First-principles data

Calculations on LuSn2 (Cmcm) with r2SCAN meta-GGA yield a Drude plasma frequency of 5.44 eV, a root-mean-square Fermi velocity of 8.65 ×10⁵ m/s, a ρλ of 15.2 ×10⁻¹⁶ Ω m², a minimum plasma energy ħω_p of 4.70 eV, a max. plasma freq. of 6.28 eV and a figure of merit ρλ along the optimal transport axis of 11.8 ×10⁻¹⁶ Ω m².
Calculations on MgZn4Sn (F-43m) with r2SCAN meta-GGA yield a Zn 3d partial density of states at the Fermi level per eV per Zn atom of 0.009, a Sn 5s partial density of states at the Fermi level per eV per Sn atom of 0.054 and a Sn 5p partial density of states at the Fermi level per eV per Sn atom of 0.37.